First-principles data

Task: estimate the DFT (r2SCAN) result for CsCuBeS₂ (Cmme, #67).
Answer: electric field gradient Vzz at S 3.55 ×10²¹ V/m², EFG asymmetry parameter η at the S site 0.36, S NQCC (absolute value) 5.96 MHz and highest nuclear quadrupole resonance frequency of sulfur 3.05 MHz

Q: What does DFT (r2SCAN) give for a neutral O vacancy in clinopyroxene ZnSiO3 (C2/c) (site 8f at 0.12 0.26 0.13, O-rich)?
A: The unrelaxed formation energy E_f is 5.91 eV and the variation of the total magnetic moment is 0.0 μ_B.

Q: What does DFT (r2SCAN) give for Ca4Ru6O19 (I23)?
A: The bulk modulus K is 106 GPa.

Task: estimate the BEEF-vdW result for NbRh (P4/mmm, #123) (+1.6% biaxial strain in the (100) plane).
Answer: lowest Γ-point phonon frequency excluding acoustic modes (imaginary reported as negative) 141.5 1/cm